Computed values

Within DFT (r2SCAN), a neutral selenium vacancy defect (Vac_Se) in Lu2Se4Zn (Pnma, No. 62) is found to have a change of the net moment by a vacancy of 0.00 μB.
A neutral Ni vacancy in ScTi3Ni3Pt9 (C2/m) was studied in DFT (r2SCAN), where its change of the net moment by a vacancy equals -0.33 μB.
A neutral N vacancy in Li7MgScHf6N12 (C2) was studied in DFT (r2SCAN), where its change of the net moment by a vacancy equals 0.00 μB.
A neutral selenium vacancy defect (Vac_Se) in Ag2BeGeSe4 (I-4, No. 82) was studied in r2SCAN+rVV10, where its change of the net moment by a vacancy equals 0.00 μB.